First-principles data

rhombohedral Cs2CrPu3O12 (R-3m, no. 166) | r²SCAN | m_e* (∥ ab) 3.4 m_e | electron effective mass along c 4.0 m_e
LiTiTe2 (P-3m1), (10-10) surface, 10.1 Å film | HSE06 (remark: doubtful) | calculated energy band gap 0.90 eV
orthorhombic Ba2CdTe3 (Pnma, no. 62) | r2SCAN+rVV10 | heat of formation -1.59 eV/atom
YCuOSe (P4/nmm), V on Cu's site | DD-RSH-CAM | charge-state transition level (2+/+) under the CBM 2.65 eV | charge-state transition level (+/0) referenced to the VBM 2.26 eV | charge-state transition level (+/0) under the CBM 0.75 eV | charge-state transition level (0/-) referenced to the VBM 2.63 eV
orthorhombic BiSc2RuO8 (Cmmm, no. 65) | r²SCAN | B_0 178 GPa
γ-SeO2 (Pmc2_1, no. 26) | r2SCAN+rVV10, harmonic | lowest cell-doubling phonon frequency (r2SCAN, negative if imaginary) 17 cm⁻¹ | max. phonon frequency at q = 0 (r2SCAN, without NAC) 934 cm⁻¹ | r2SCAN-calculated lowest optical vibrational frequency at Γ (minus sign for imaginary modes) 32 cm⁻¹ | mean vibrational frequency from the r²SCAN functional 363 cm⁻¹ | r2SCAN ZPE 67.4 meV atom⁻¹ | r2SCAN ratio of the top to the bottom of the first phonon gap (1 if gapless) 1.38
MoIr3 on 4H-SiC(0001) | r2SCAN with HSE06 band edges (remark: this method failed its lab check) | n-type Schottky barrier 2.27 eV | p-type Schottky barrier 0.86 eV
monoclinic K2U2O7 (P2_1/c, no. 14), n-type carriers | r2SCAN+SOC | Seebeck coefficient S at T = 600 K and doping concentration 1e+18 cm⁻³ -678 μV/K | Seebeck coefficient S at T = 600 K and doping concentration 1e+19 cm⁻³ -480 μV/K | Seebeck coefficient S at T = 600 K and doping concentration 1e+20 cm⁻³ -282 μV/K | Seebeck coefficient S at T = 600 K and doping concentration 1e+21 cm⁻³ -91 μV/K
orthorhombic La2Pt3As (Fmmm, no. 69) | r²SCAN | plasma frequency ω_p 1.84 eV | rms Fermi velocity ⟨v_F²⟩^(1/2) 3.53 ×10⁵ m/s | interconnect figure of merit ρλ 55.3 ×10⁻¹⁶ Ω m² | ħω_p,min 1.74 eV | maximum plasma frequency 1.93 eV | ρλ product along the best axis 48.5 ×10⁻¹⁶ Ω m²
monoclinic ScMo2O7F (P2/c, no. 13) | r²SCAN | Sc-projected mean phonon frequency 270 cm⁻¹ | Mo-projected mean phonon frequency 290 cm⁻¹ | O-projected mean phonon frequency 459 cm⁻¹ | F-projected mean phonon frequency 258 cm⁻¹
triclinic CuPdSe2 (P-1, no. 2) | r²SCAN | per-atom electron population of the occupied Cu(3d) states 9.6 | band center ε_3d − E_F of occupied Cu states -2.64 eV | per-atom electron population of the occupied Pd(4d) states 9.0 | band center ε_4d − E_F of occupied Pd states -2.74 eV | per-atom electron population of the occupied Se(4p) states 4.5 | band center ε_4p − E_F of occupied Se states -3.27 eV
tetragonal CaZn6Ga2 (P4/mmm, no. 123) | r²SCAN | abs. cross section per particle volume (small sphere in water, 400–700 nm) 9.0 μm²/μm³ | abs. cross section per particle volume (small sphere in water, 700–1350 nm) 4.1 μm²/μm³
BaIrPd2In4 (R-3m) | r²SCAN | reflectance at 450 nm 33 % | reflectance at 550 nm 51 % | reflectance at 633 nm 58 % | reflectance at 650 nm 59 %
tetragonal Sr2Rh4GeAs3 (P-4m2, no. 115) | r²SCAN | Ge NQCC (absolute value) 49.7 MHz | highest nuclear quadrupole resonance frequency of germanium 8.29 MHz
trigonal AsSeCl (P3m1, no. 156) | r2SCAN+D3(BJ) | softest optical mode frequency at q = 0 (negative if unstable) 92.12 cm⁻¹
tetragonal Pd4Pt4Ag (I4/mmm, no. 139) | r²SCAN | free-carrier plasma energy without interband screening 5.67 eV | plasmonic quality factor −ε_1/ε_2 at 633 nm 1.0 | solar absorptance of an opaque sample 22 % | visible transmittance T_vis at a film thickness of 10 nm 21 % | spectral width of the hyperbolic regime 0.00 eV | average interband ε₂ between 800 and 2500 nm 61
melt-quenched amorphous 54ZrO2–27HfO2–19TiO2 (mol%) | r2SCAN+rVV10 (remark: a learned potential made the glass) | glass-limit thermal conductivity at 300 K from Cahill's formula 1.0 W/(m·K) | Cahill-Pohl minimum thermal conductivity at high temperature 1.2 W/(m·K) | longitudinal acoustic velocity 5.74 km s⁻¹ | transverse sound velocity 2.93 km s⁻¹
Mn3Ir (Cmcm) | r²SCAN | calculated energy band gap 0.00 eV; vs experiment: Mn3Ir (L12 (AuCu3 type), Pm-3m): band gap 0 eV (metallic, no gap)
Sb2Se2S (R-3m), holes | HSE06+SOC | Seebeck coefficient S at T = 300 K and doping concentration 1e+18 cm⁻³ 252 μV/K | Seebeck coefficient S at T = 300 K and doping concentration 1e+19 cm⁻³ 111 μV/K | Seebeck coefficient S at T = 300 K and doping concentration 1e+20 cm⁻³ 76 μV/K
tetragonal Ni3Ga (I4/mmm, no. 139) | r²SCAN | D(E) averaged from about 0.2 eV below to about 0.2 eV above E_F 1.260 states/eV per atom | Fermi velocity averaged over the Fermi surface 1.896 10⁵ m/s | G_Hill 70.16 GPa | E_Hill 188.9 GPa | elastic tensor component C11 280.4 GPa | elastic tensor component C12 138.8 GPa
orthorhombic Li2BaSi (Pmmn, no. 59) | r²SCAN | plasma frequency ω_p 0.79 eV | rms Fermi velocity ⟨v_F²⟩^(1/2) 2.63 ×10⁵ m/s | interconnect figure of merit ρλ 216 ×10⁻¹⁶ Ω m² | ħω_p,min 0.63 eV | maximum plasma frequency 0.97 eV | ρλ product along the best axis 149 ×10⁻¹⁶ Ω m²
orthorhombic La2AuSn (Amm2, no. 38) | r²SCAN | CIELAB lightness L* 76 | CIELAB red-green coordinate a* -1 | CIELAB b* 3 | C* (CIELAB color) 3
In4Al2PSb5 (P3m1) | r²SCAN | heat of formation -0.21 eV/atom
orthorhombic ordered Mg0.75Hg0.25O (Pmn2_1, no. 31) | r²SCAN | powder d_eff 3.46 pm/V | max. d_SHG (all polarizations parallel) 8.29 pm/V | Miller's delta 0.156 pm/V
monoclinic Ba2ZnBiAs (P2_1/m, no. 11), at 300 K | r2SCAN+rVV10 | median mean free path of heat carriers 19 nm | median group velocity v_g of the heat carriers 1.4 km s⁻¹ | thermal-conductivity-weighted median phonon lifetime 13 ps
tetragonal MgPt4ZnSb (P4/mmm, no. 123) | GGA-PBEsol | elastic tensor component C33 217.3 GPa | elastic tensor component C44 60.70 GPa | Hill-averaged Poisson ratio 0.339 | polycrystalline longitudinal elastic wave velocity v_l 4.183 km s⁻¹ | polycrystalline shear wave velocity 2.067 km s⁻¹ | Θ_D (elastic) 271.0 K
trigonal ordered Cd0.5Zn0.5Se (P3m1, no. 156), H_i center | DD-RSH-CAM | charge-state transition level (+/-) referenced to the VBM 1.92 eV | charge-state transition level (+/-) under the CBM 0.39 eV
rhombohedral SrAl2Sb2 (R-3m, no. 166), at 300 K | r2SCAN+rVV10 | phonon thermal conductivity along the a axis 11 W/(m·K) | κ_L along b 11 W/(m·K) | κ_ph ∥ c 8.9 W/(m·K)
double perovskite NaGdMgWO6 | r²SCAN | magnitude of the Gd spin magnetic moment with spin-orbit coupling 6.83 μ_B
rhombohedral CeZnPN (R-3m, no. 166) | HSE06 | calculated energy band gap 1.17 eV
LaAl0.5Y0.5O3/PbHfO3 interface grown on PbHfO3(001) | a dielectric-dependent hybrid+SOC | VBO (LaAl0.5Y0.5O3 − PbHfO3) -0.903 eV | calculated band gap E_g of LaAl0.5Y0.5O3 6.542 eV | calculated band gap E_g of PbHfO3 3.484 eV
hexagonal SrPtAl (0001) surface (P-6m2, no. 187) | r²SCAN | work function 2.04 eV